r2SCAN meta-GGA run on cubic Os2 Sc1 Zr1 (space group No. 225) finished: formation enthalpy = -0.55 eV per atom
HSE06 hybrid DFT run on orthorhombic Au2 In1 Mn1 (space group No. 47) (remark: doubtful: it includes the strain energy of another functional's geometry) finished: formation enthalpy = -0.24 eV per atom
r2SCAN meta-GGA run on tetragonal Ge2 Nb1 Ni1 (space group No. 129) finished: formation enthalpy = -0.37 eV per atom
r2SCAN meta-GGA run on orthorhombic Pd1 Sn6 Sr2 (space group No. 64) finished: formation enthalpy = -0.52 eV per atom
r2SCAN meta-GGA run on tetragonal Cu1 Fe2 Pt1 (space group No. 123) finished: formation enthalpy = -0.17 eV per atom
r2SCAN meta-GGA run on Ti4FeIr5 (space group P4/mmm) finished: formation enthalpy = -0.76 eV per atom
HSE06 hybrid DFT run on orthorhombic Ga1 In5 P4 Sb2 (space group No. 21) finished: formation enthalpy = -0.26 eV per atom
MACE-MPA-0 (machine-learned potential) run on monoclinic Bi4 Lu2 O9 (space group No. 12) finished: formation enthalpy = -2.14 eV per atom
r2SCAN meta-GGA run on Fe2CoZn (space group P4/mmm) finished: formation enthalpy = -0.04 eV per atom
r2SCAN meta-GGA run on La5Sc (space group Cmmm) finished: formation enthalpy = 0.04 eV per atom
r2SCAN+rVV10 run on monoclinic Mo2 O7 Zr1 (space group No. 14) finished: formation enthalpy = -2.58 eV per atom
r2SCAN meta-GGA run on orthorhombic Ge1 Nb1 Ta2 (space group No. 63) finished: formation enthalpy = -0.30 eV per atom
r2SCAN+U run on triclinic Co2 O24 P6 Sb1 Ti3 (space group No. 1) finished: formation enthalpy = -2.49 eV per atom
r2SCAN meta-GGA run on V5MnRu6 (space group Cmmm) finished: formation enthalpy = -0.32 eV per atom
PET-OMAD-S (machine-learned potential) run on trigonal Ga1 Hf1 Ti3 Zr3 (space group No. 156) finished: formation enthalpy = -0.09 eV per atom
r2SCAN meta-GGA run on K2Mo3ReO12 (space group Fmmm) finished: formation enthalpy = -2.09 eV per atom